First-principles data

At the r2SCAN+rVV10 with HSE06 band edges level, cubic Xe(110) on cuprite Cu<sub>2</sub>O(110) shows a band offset VBM(Xe) − VBM(Cu<sub>2</sub>O) of -4.28 eV and a band offset CBM(Xe) − CBM(Cu<sub>2</sub>O) of 0.74 eV. According to r2SCAN+rVV10 with HSE06 band edges, rhombohedral InSe(0001) on tetragonal BaWO<sub>4</sub>(101) has a band offset VBM(InSe) − VBM(BaWO<sub>4</sub>) of 1.21 eV and a band offset CBM(InSe) − CBM(BaWO<sub>4</sub>) of -3.88 eV. At the r2SCAN+rVV10 with HSE06 band edges level, cubic SrZrO<sub>3</sub>(110) on half-Heusler TaRuSb(110) shows a band offset VBM(SrZrO<sub>3</sub>) − VBM(TaRuSb) of -3.65 eV and a band offset CBM(SrZrO<sub>3</sub>) − CBM(TaRuSb) of -0.05 eV. At the r2SCAN+rVV10 with HSE06 band edges level, orthorhombic K<sub>2</sub>PtS<sub>2</sub>(011) on trigonal Se(10-10) shows a band offset VBM(K<sub>2</sub>PtS<sub>2</sub>) − VBM(Se) of 0.587 eV and a band offset CBM(K<sub>2</sub>PtS<sub>2</sub>) − CBM(Se) of 1.42 eV. At the r2SCAN+rVV10 with HSE06 band edges level, orthorhombic Y<sub>3</sub>TaO<sub>7</sub>(110) on monoclinic V<sub>2</sub>O<sub>5</sub>(001) shows a band offset VBM(Y<sub>3</sub>TaO<sub>7</sub>) − VBM(V<sub>2</sub>O<sub>5</sub>) of 1.66 eV and a band offset CBM(Y<sub>3</sub>TaO<sub>7</sub>) − CBM(V<sub>2</sub>O<sub>5</sub>) of 3.89 eV. At the r2SCAN+rVV10 with HSE06 band edges level, Pm-3m Sr3BiN(110) on P-3m1 Er2O2Se(01-11) (remark: 4f levels left out) shows a band offset VBM(Sr<sub>3</sub>BiN) − VBM(Er<sub>2</sub>O<sub>2</sub>Se) of 2.64 eV and a band offset CBM(Sr<sub>3</sub>BiN) − CBM(Er<sub>2</sub>O<sub>2</sub>Se) of 0.40 eV. At the r2SCAN+rVV10 with HSE06 band edges level, cubic AlP(110) on rhombohedral RbLaO<sub>2</sub>(10-14) shows a band offset VBM(AlP) − VBM(RbLaO<sub>2</sub>) of 0.270 eV and a band offset CBM(AlP) − CBM(RbLaO<sub>2</sub>) of -2.21 eV. At the r2SCAN+rVV10 with HSE06 band edges level, rhombohedral Bi<sub>2</sub>Se<sub>3</sub>(0001) on tetragonal BaWO<sub>4</sub>(112) shows a band offset VBM(Bi<sub>2</sub>Se<sub>3</sub>) − VBM(BaWO<sub>4</sub>) of 2.25 eV and a band offset CBM(Bi<sub>2</sub>Se<sub>3</sub>) − CBM(BaWO<sub>4</sub>) of -3.75 eV. At the r2SCAN+rVV10 with HSE06 band edges level, monoclinic HfO<sub>2</sub>(11-1) on tetragonal Na<sub>2</sub>HgO<sub>2</sub>(001) shows a band offset VBM(HfO<sub>2</sub>) − VBM(Na<sub>2</sub>HgO<sub>2</sub>) of -1.23 eV and a band offset CBM(HfO<sub>2</sub>) − CBM(Na<sub>2</sub>HgO<sub>2</sub>) of 1.64 eV. At the r2SCAN+rVV10 with HSE06 band edges level, hexagonal GaN(10-10) on tetragonal Sr<sub>3</sub>SiO<sub>5</sub>(110) shows a band offset VBM(GaN) − VBM(Sr<sub>3</sub>SiO<sub>5</sub>) of 0.141 eV and a band offset CBM(GaN) − CBM(Sr<sub>3</sub>SiO<sub>5</sub>) of -2.27 eV. At the r2SCAN+rVV10 with HSE06 band edges level, rock-salt NaI(110) on orthorhombic Ca<sub>2</sub>Sn(100) shows a band offset VBM(NaI) − VBM(Ca<sub>2</sub>Sn) of -3.27 eV and a band offset CBM(NaI) − CBM(Ca<sub>2</sub>Sn) of 0.822 eV. According to r2SCAN+rVV10 with HSE06 band edges, cubic CdTe(100) on cubic PbS(100) has a band offset VBM(CdTe) − VBM(PbS) of -0.0606 eV. According to r2SCAN+rVV10 with HSE06 band edges, a hexagonal BaNiO3 (10-10)/hexagonal CuAlO2 (11-20) junction has a band offset VBM(BaNiO<sub>3</sub>) − VBM(CuAlO<sub>2</sub>) of -1.73 eV and a band offset CBM(BaNiO<sub>3</sub>) − CBM(CuAlO<sub>2</sub>) of -2.03 eV. According to r2SCAN+rVV10 with HSE06 band edges, monoclinic ZrS<sub>3</sub>(001) on cubic GeTe(110) has a band offset VBM(ZrS<sub>3</sub>) − VBM(GeTe) of -1.95 eV and a band offset CBM(ZrS<sub>3</sub>) − CBM(GeTe) of -0.265 eV. According to r2SCAN+rVV10 with HSE06 band edges, trigonal La<sub>2</sub>O<sub>2</sub>Se(01-11) on orthorhombic BaTiO<sub>3</sub>(100) has a band offset VBM(La<sub>2</sub>O<sub>2</sub>Se) − VBM(BaTiO<sub>3</sub>) of 1.57 eV and a band offset CBM(La<sub>2</sub>O<sub>2</sub>Se) − CBM(BaTiO<sub>3</sub>) of 1.31 eV. According to r2SCAN+rVV10 with HSE06 band edges, trigonal MgBr<sub>2</sub>(0001) on tetragonal CuInSe<sub>2</sub>(101) has a band offset VBM(MgBr<sub>2</sub>) − VBM(CuInSe<sub>2</sub>) of -2.34 eV and a band offset CBM(MgBr<sub>2</sub>) − CBM(CuInSe<sub>2</sub>) of 2.37 eV. According to r2SCAN+rVV10 with HSE06 band edges, Pm-3m SrTiO3(110) on Cmc21 Sr2Nb2O7(010) has a band offset VBM(SrTiO<sub>3</sub>) − VBM(Sr<sub>2</sub>Nb<sub>2</sub>O<sub>7</sub>) of 0.811 eV and a band offset CBM(SrTiO<sub>3</sub>) − CBM(Sr<sub>2</sub>Nb<sub>2</sub>O<sub>7</sub>) of 0.0944 eV. According to r2SCAN+rVV10 with HSE06 band edges, cubic KBr(100) on tetragonal HgCdTe<sub>2</sub>(001) [zincblende (100)] has a band offset VBM(KBr) − VBM(HgCdTe<sub>2</sub>) of -2.16 eV and a band offset CBM(KBr) − CBM(HgCdTe<sub>2</sub>) of 2.92 eV. According to r2SCAN+rVV10 with HSE06 band edges, trigonal Pr<sub>2</sub>O<sub>3</sub>(0001) on TiO<sub>2</sub>(110) [P4<sub>2</sub>/mnm] (remark: 4f levels left out) has a band offset VBM(Pr<sub>2</sub>O<sub>3</sub>) − VBM(TiO<sub>2</sub>) of 0.515 eV and a band offset CBM(Pr<sub>2</sub>O<sub>3</sub>) − CBM(TiO<sub>2</sub>) of 2.34 eV. According to r2SCAN+rVV10 with HSE06 band edges, trigonal Si<sub>3</sub>N<sub>4</sub>(10-10) on cubic LaAlO<sub>3</sub>(110) has a band offset VBM(Si<sub>3</sub>N<sub>4</sub>) − VBM(LaAlO<sub>3</sub>) of 2.41 eV and a band offset CBM(Si<sub>3</sub>N<sub>4</sub>) − CBM(LaAlO<sub>3</sub>) of 3.68 eV. At the r2SCAN+rVV10 with HSE06 band edges level, trigonal CaZn<sub>2</sub>As<sub>2</sub>(0001) on tetragonal SrO<sub>2</sub>(001) shows a band offset VBM(CaZn<sub>2</sub>As<sub>2</sub>) − VBM(SrO<sub>2</sub>) of 2.44 eV and a band offset CBM(CaZn<sub>2</sub>As<sub>2</sub>) − CBM(SrO<sub>2</sub>) of -1.05 eV. According to r2SCAN+rVV10 with HSE06 band edges, trigonal BaMg<sub>2</sub>Sb<sub>2</sub>(10-11) on orthorhombic Si<sub>2</sub>N<sub>2</sub>O(010) has a band offset VBM(BaMg<sub>2</sub>Sb<sub>2</sub>) − VBM(Si<sub>2</sub>N<sub>2</sub>O) of 2.75 eV and a band offset CBM(BaMg<sub>2</sub>Sb<sub>2</sub>) − CBM(Si<sub>2</sub>N<sub>2</sub>O) of -2.73 eV. According to r2SCAN+rVV10 with HSE06 band edges, monoclinic HfSe<sub>3</sub>(001) on cubic Si(100), lattice match 2 has a band offset VBM(HfSe<sub>3</sub>) − VBM(Si) of 0.148 eV and a band offset CBM(HfSe<sub>3</sub>) − CBM(Si) of -0.141 eV. According to r2SCAN+rVV10 with HSE06 band edges, chalcopyrite AgAlTe<sub>2</sub>(101) on orthorhombic Ag<sub>3</sub>PS<sub>4</sub>(100) has a band offset VBM(AgAlTe<sub>2</sub>) − VBM(Ag<sub>3</sub>PS<sub>4</sub>) of 0.704 eV and a band offset CBM(AgAlTe<sub>2</sub>) − CBM(Ag<sub>3</sub>PS<sub>4</sub>) of 0.370 eV. At the r2SCAN+rVV10 with HSE06 band edges level, tetragonal CdGeAs<sub>2</sub>(110) on tetragonal AgGaSe<sub>2</sub>(110), lattice match 3 (remark: this method missed its lab check) shows a band offset VBM(CdGeAs<sub>2</sub>) − VBM(AgGaSe<sub>2</sub>) of 0.73 eV and a band offset CBM(CdGeAs<sub>2</sub>) − CBM(AgGaSe<sub>2</sub>) of -0.20 eV. According to r2SCAN+rVV10 with HSE06 band edges, Pnma Sr3SiO(010) on P42/nmc HfO2(001) has a band offset VBM(Sr<sub>3</sub>SiO) − VBM(HfO<sub>2</sub>) of 5.54 eV and a band offset CBM(Sr<sub>3</sub>SiO) − CBM(HfO<sub>2</sub>) of -0.08 eV. At the r2SCAN+rVV10 with HSE06 band edges level, trigonal CaMg<sub>2</sub>Sb<sub>2</sub>(0001) on hexagonal MoSe<sub>2</sub>(0001) shows a band offset VBM(CaMg<sub>2</sub>Sb<sub>2</sub>) − VBM(MoSe<sub>2</sub>) of 1.33 eV and a band offset CBM(CaMg<sub>2</sub>Sb<sub>2</sub>) − CBM(MoSe<sub>2</sub>) of 1.10 eV. At the r2SCAN+rVV10 with HSE06 band edges level, tetragonal CaMoO<sub>4</sub>(001) on cubic C(100) shows a band offset VBM(CaMoO<sub>4</sub>) − VBM(C) of -3.42 eV and a band offset CBM(CaMoO<sub>4</sub>) − CBM(C) of -3.91 eV. At the r2SCAN+rVV10 with HSE06 band edges level, orthorhombic YBO<sub>3</sub>(100) on orthorhombic BaPdS<sub>2</sub>(110) shows a band offset VBM(YBO<sub>3</sub>) − VBM(BaPdS<sub>2</sub>) of -2.09 eV and a band offset CBM(YBO<sub>3</sub>) − CBM(BaPdS<sub>2</sub>) of 3.83 eV. At the r2SCAN+rVV10 with HSE06 band edges level, cubic Xe(111) on trigonal SrMg<sub>2</sub>Bi<sub>2</sub>(0001) shows a band offset VBM(Xe) − VBM(SrMg<sub>2</sub>Bi<sub>2</sub>) of -4.79 eV and a band offset CBM(Xe) − CBM(SrMg<sub>2</sub>Bi<sub>2</sub>) of 1.62 eV. According to r2SCAN+rVV10 with HSE06 band edges, tetragonal AlGaAs<sub>2</sub>(100) [zincblende (110)] on palmierite-type Ba<sub>3</sub>P<sub>2</sub>O<sub>8</sub>(0001) has a band offset VBM(AlGaAs<sub>2</sub>) − VBM(Ba<sub>3</sub>P<sub>2</sub>O<sub>8</sub>) of 0.36 eV and a band offset CBM(AlGaAs<sub>2</sub>) − CBM(Ba<sub>3</sub>P<sub>2</sub>O<sub>8</sub>) of -4.95 eV. According to r2SCAN+rVV10 with HSE06 band edges, tetragonal BaWO<sub>4</sub>(001) on tetragonal Rb<sub>2</sub>HgO<sub>2</sub>(001) has a band offset VBM(BaWO<sub>4</sub>) − VBM(Rb<sub>2</sub>HgO<sub>2</sub>) of -2.05 eV and a band offset CBM(BaWO<sub>4</sub>) − CBM(Rb<sub>2</sub>HgO<sub>2</sub>) of 0.776 eV.